{"compound": "N₂S₄HO₄", "space_group": "P1̄", "method": "r2SCAN+D4", "volume of the unit cell [Å³]": 324.7, "number of atoms in the cell": 22}